[r²SCAN] NaAlH3 (Imm2): unit cell volume (20 atoms) = 287.6 Å³
[GGA-PBEsol] K2AgAuS2 (C2/c): conventional cell volume = 655.7 Å³, number of formula units Z = 4, volume per atom = 27.32 Å³
[PET-OMat-S (machine-learned potential)] Ir2Co3Ag (P3m1): cell volume V (6 atoms) = 80.51 Å³, volume per atom = 13.42 Å³
[GGA-PBEsol] BCPt4 (I4/mmm): volume of the conventional unit cell = 151.9 Å³, number of atoms in the cell = 12
[r²SCAN+SOC] potassium silver aluminum fluoride KAgAlF6 (C2): volume of the conventional unit cell (Z = 2) = 283.9 Å³, volume per atom = 15.77 Å³
[r²SCAN] AcAsO (Cmcm): unit-cell volume (12 atoms) = 266.3 Å³
[GGA-PBE] body-centered cubic molybdenum: volume of the conventional unit cell (2 atoms) = 31.61 Å³, volume per atom = 15.80 Å³
[vdW-DF-cx] Rb2Li2PtSe3 (Immm): cell volume V (Z = 2) = 420.0 Å³
[r²SCAN] intermetallic Mg2LaPd2 (I4/mmm): unit cell volume = 214.9 Å³, number of formula units Z = 2, volume per atom = 21.49 Å³
[HSE] MgZnSi2P4 (I-4): cell volume (16 atoms) = 319.6 Å³
[GGA-PBEsol] ruthenium cobalt silicide RuCoSi (P4/nmm): unit cell volume = 71.47 Å³, number of atoms in the cell = 6
[r²SCAN] tantalum titanium iron arsenide Ta2TiFe3As3 (Amm2) (remark: doubtful: it relaxed to a cell whose proportions differ from the given one's by over 8%): unit cell volume (18 atoms) = 255.5 Å³
[r²SCAN] Li2WO4·H2O (Pna2_1): unit cell volume = 508.0 Å³, number of formula units Z = 4
[MS0] full-Heusler Fe2MnSi: volume of the unit cell = 168.7 Å³, number of atoms in the cell = 16, volume per atom = 10.55 Å³
[MACE-MPA-0 (machine-learned potential)] calcium lanthanum iron carbide Ca3LaFe4C4 (I4mm): volume of the unit cell = 399.7 Å³, number of atoms in the cell = 24
[PET-OMat-S (machine-learned potential)] lithium silver nitride Li7Ag2N3 (R-3m): unit cell volume (hexagonal axes, 36 atoms) = 425.6 Å³, volume per atom = 11.82 Å³